Simulation summary

Ti<sub>2</sub>FeNiPt<sub>2</sub>Al<sub>2</sub> [P-4m2] by DFT (r2SCAN) => compression modulus 187 GPa
Cr3Co [Cmcm] by PET-OMat-S (machine-learned potential) => compression modulus 154 GPa
titanium aluminide (TiAl) [Pnma] by DFT (r2SCAN) => compression modulus 115 GPa; vs measured: TiAl (γ, P4/mmm): bulk modulus 111 GPa
Co4ZrTiSi4 [Pmmn], 2 + 2 superlattice by PET-OMat-S (machine-learned potential) => compression modulus 173 GPa
Y<sub>3</sub>Zr<sub>4</sub> [P6<sub>3</sub>/m] by DFT (r2SCAN) => compression modulus 64 GPa
12R-Ba₄CeMn₃O₁₂ by r²SCAN+U => compression modulus 124 GPa
YScAl<sub>2</sub>N<sub>4</sub> [C2/m] by DFT-PBEsol => compression modulus 202 GPa
YCu2As2 [P-3m1] by DFT (r2SCAN) => compression modulus 96 GPa
Ag3Sn3Ge2P6 [I-43m] by DFT (r2SCAN) => compression modulus 63 GPa
ZnSc<sub>2</sub>S<sub>4</sub> [Fd-3m] by DFT (r2SCAN) => compression modulus 82 GPa
Th<sub>3</sub>OsIrGa<sub>2</sub> [Imm2] by DFT (r2SCAN) => compression modulus 118 GPa
Ni<sub>3</sub>S<sub>8</sub> [R-3] by DFT (r2SCAN) => compression modulus 76 GPa
Pt5Ni4 [C2/m] by PET-OMat-S (machine-learned potential) => compression modulus 215 GPa
Ga<sub>3</sub>Se<sub>2</sub>S [Immm] by PET-MAD-S 1.6 (machine-learned potential) => compression modulus 66 GPa
LiK2AlCl6 [Fm-3m] by SevenNet-0 (machine-learned potential) => compression modulus 27 GPa
Heusler LiNi<sub>2</sub>Ge [Fm-3m] by DFT (r2SCAN) => compression modulus 148 GPa